Formula, Symmetry, Theory, Result
Au2Be, I4/mmm, r2SCAN, unit cell volume (Z = 2) 86.04 Å³; volume per atom 14.34 Å³
TlAgGeTe3, "Cc, No. 9", r2SCAN, unit cell volume (Z = 4) 844.1 Å³; volume per atom 35.17 Å³
CuF3, "R-3c, No. 167", PBEsol, "unit cell volume (hexagonal axes, Z = 6) 285.3 Å³"
Ti3Nb2V2N7, R3m, PET-MAD-S 1.6 (machine-learned potential), unit cell volume (hexagonal axes) 404.1 Å³; number of formula units Z 3
SrTe2, "C2/c, No. 15", PBEsol, unit cell volume (12 atoms) 421.0 Å³
C20H14N6PdS4, "P-1, No. 2", r2SCAN+rVV10, unit cell volume 515.2 Å³; number of formula units Z 1; volume per atom 11.45 Å³
Be2Al5Si2As9, "C222_1, No. 20", HSE06, unit cell volume 1522 Å³; number of atoms in the cell 72
TlAgMgCdSe4, "P-42c, No. 112", r2SCAN, unit cell volume (Z = 2) 453.6 Å³
NaNbO3, "R3m, No. 160", r2SCAN, "unit cell volume (hexagonal axes, 15 atoms) 186.9 Å³; volume per atom 12.46 Å³"
Pd, -, r2SCAN, unit cell volume 59.61 Å³; number of atoms in the cell 4
Cu, "I4/mmm, No. 139", GFN1-xTB (tight binding), unit cell volume (2 atoms) 28.27 Å³
Ta2IrRu5Si4, "I4/mmm, No. 139", rev-vdW-DF2, unit cell volume 328.6 Å³; number of formula units Z 2